r2SCAN gives Pd₅Pt₂Cu₅ (space group C2/m) a colour CIELAB (L*) of 83, a colour CIELAB (a*) of 1, a colour CIELAB (b*) of 4 and a colour CIELAB (C*) of 5. r2SCAN predicts that Y₂ZrPt₉ (space group P4/mmm) has a colour CIELAB (L*) of 82, a colour CIELAB (a*) of -2, a colour CIELAB (b*) of -3 and a colour CIELAB (C*) of 4. r2SCAN predicts that Zr₂Al (space group I4/mcm) has a colour CIELAB (L*) of 78, a colour CIELAB (a*) of -3, a colour CIELAB (b*) of 3 and a colour CIELAB (C*) of 4. r2SCAN predicts that Sc₄RhPd₃ (space group P4/mmm) has a colour CIELAB (L*) of 72, a colour CIELAB (a*) of 2, a colour CIELAB (b*) of 25 and a colour CIELAB (C*) of 25. r2SCAN gives La₂Cu₃AuAs₄ (space group P4̄m2) a colour CIELAB (L*) of 78, a colour CIELAB (a*) of 0.00, a colour CIELAB (b*) of 0.00 and a colour CIELAB (C*) of 0.00. r2SCAN predicts that La₂Au₃Al₄Sn (space group P4̄m2) has a colour CIELAB (L*) of 78, a colour CIELAB (a*) of 0.00, a colour CIELAB (b*) of 0.00 and a colour CIELAB (C*) of 0.00. r2SCAN gives Sr₂Pt₆BAs (space group I4mm) a colour CIELAB (L*) of 80, a colour CIELAB (a*) of -2, a colour CIELAB (b*) of 1 and a colour CIELAB (C*) of 2. r2SCAN predicts that BaAg₅Al₇ (space group Imm2) has a colour CIELAB (L*) of 85, a colour CIELAB (a*) of 0.00, a colour CIELAB (b*) of -1 and a colour CIELAB (C*) of 1. r2SCAN gives Fe₃Zn (space group Cmmm) a colour CIELAB (L*) of 81, a colour CIELAB (a*) of 0.00, a colour CIELAB (b*) of 7 and a colour CIELAB (C*) of 7. r2SCAN predicts that W5NiIr6 (space group Immm) has a colour CIELAB (L*) of 83, a colour CIELAB (a*) of 0.00, a colour CIELAB (b*) of 2 and a colour CIELAB (C*) of 2. r2SCAN predicts that NiPd₄Pt₂ (space group Cmmm) has a colour CIELAB (L*) of 88, a colour CIELAB (a*) of 1, a colour CIELAB (b*) of 4 and a colour CIELAB (C*) of 4. r2SCAN predicts that ScMgPd₄Sn₂ (space group R3̄m) has a colour CIELAB (L*) of 73, a colour CIELAB (a*) of -3, a colour CIELAB (b*) of 4 and a colour CIELAB (C*) of 5. r2SCAN gives Ni3Pt3Al2 (space group Pmmm) a colour CIELAB (L*) of 84, a colour CIELAB (a*) of -2, a colour CIELAB (b*) of 3 and a colour CIELAB (C*) of 3. r2SCAN gives Y₇In₃C₂ (space group Cmmm) a colour CIELAB (L*) of 76, a colour CIELAB (a*) of 2, a colour CIELAB (b*) of -2 and a colour CIELAB (C*) of 3. r2SCAN predicts that MgPd₄Bi (space group C2/m) has a colour CIELAB (L*) of 81, a colour CIELAB (a*) of 0.00, a colour CIELAB (b*) of 6 and a colour CIELAB (C*) of 6. r2SCAN gives ScTiCu₄Zn₂ (space group P4/mmm) a colour CIELAB (L*) of 71, a colour CIELAB (a*) of 3, a colour CIELAB (b*) of 4 and a colour CIELAB (C*) of 5. r2SCAN gives LaAg₄Zn₈ (space group I4/mmm) a colour CIELAB (L*) of 88, a colour CIELAB (a*) of -5, a colour CIELAB (b*) of 10 and a colour CIELAB (C*) of 11. r2SCAN gives SrLa₂MgIr (space group P4/mmm) a colour CIELAB (L*) of 79, a colour CIELAB (a*) of -6, a colour CIELAB (b*) of 7 and a colour CIELAB (C*) of 9. r2SCAN predicts that BaAu₃In₃ (space group Pmmn) has a colour CIELAB (L*) of 81, a colour CIELAB (a*) of 4, a colour CIELAB (b*) of -1 and a colour CIELAB (C*) of 4. r2SCAN predicts that Ca₃Pd₆Bi₅ (space group Immm) has a colour CIELAB (L*) of 73, a colour CIELAB (a*) of 6, a colour CIELAB (b*) of 1 and a colour CIELAB (C*) of 7. r2SCAN predicts that YScAg₄ (space group Cmmm) has a colour CIELAB (L*) of 78, a colour CIELAB (a*) of -6, a colour CIELAB (b*) of 14 and a colour CIELAB (C*) of 15. r2SCAN gives Ca2LaAu2 (space group P21/m) a colour CIELAB (L*) of 81, a colour CIELAB (a*) of -1, a colour CIELAB (b*) of 9 and a colour CIELAB (C*) of 9. r2SCAN gives LaScPt₂Zn (space group I4̄m2) a colour CIELAB (L*) of 73, a colour CIELAB (a*) of 4, a colour CIELAB (b*) of 14 and a colour CIELAB (C*) of 14. r2SCAN predicts that TiTaCAs (space group P6̄m2) has a colour CIELAB (L*) of 76, a colour CIELAB (a*) of 3, a colour CIELAB (b*) of 2 and a colour CIELAB (C*) of 4. r2SCAN predicts that Ba₃Cu₂Zn (space group P4/mmm) has a colour CIELAB (L*) of 68, a colour CIELAB (a*) of -3, a colour CIELAB (b*) of -17 and a colour CIELAB (C*) of 18. r2SCAN predicts that TaNbMoFe (space group F-43m) has a colour CIELAB (L*) of 85, a colour CIELAB (a*) of 0.00, a colour CIELAB (b*) of 5 and a colour CIELAB (C*) of 5. r2SCAN gives Ba₂Bi₂O₅ (space group P4/mmm) a colour CIELAB (L*) of 54, a colour CIELAB (a*) of 3, a colour CIELAB (b*) of 0.00 and a colour CIELAB (C*) of 3. r2SCAN predicts that LaZrIr₂Al (space group I4̄m2) has a colour CIELAB (L*) of 75, a colour CIELAB (a*) of -1, a colour CIELAB (b*) of 0.00 and a colour CIELAB (C*) of 1. r2SCAN predicts that CaAg3 (space group P63/mmc) has a colour CIELAB (L*) of 95, a colour CIELAB (a*) of -1, a colour CIELAB (b*) of 5 and a colour CIELAB (C*) of 5. r2SCAN predicts that Sc₈CSe₃S₃ (space group R3̄m) has a colour CIELAB (L*) of 67, a colour CIELAB (a*) of 4, a colour CIELAB (b*) of 22 and a colour CIELAB (C*) of 23. r2SCAN predicts that MgHf2Ga2 (space group P4/mbm) has a colour CIELAB (L*) of 79, a colour CIELAB (a*) of 1, a colour CIELAB (b*) of 6 and a colour CIELAB (C*) of 6. r2SCAN predicts that Sr2PtSn2 (space group C2/m) has a colour CIELAB (L*) of 71, a colour CIELAB (a*) of 0.00, a colour CIELAB (b*) of -3 and a colour CIELAB (C*) of 3.